Simulation summary

AlTaHf2B8 (P6/mmm) | r²SCAN | average Bader volume of Hf: 11.5 Å^3 | average Bader volume of Ta: 11.3 Å^3 | average Bader volume of Al: 4.3 Å^3 | average Bader volume of B: 9.2 Å^3
C2H20CuLi2N6O22P6 (P-1) | r2SCAN+U+rVV10 | average Bader volume of H: 2.5 Å^3
Sc5SiO5 (C2/m) | r²SCAN | average Bader volume of Sc: 10.1 Å^3 | average Bader volume of Si: 26.0 Å^3 | average Bader volume of O: 16.2 Å^3
CaGe2Br6 (C2/m) | r2SCAN+rVV10 | average Bader volume of Ca: 13.5 Å^3 | average Bader volume of Ge: 17.7 Å^3 | average Bader volume of Br: 36.9 Å^3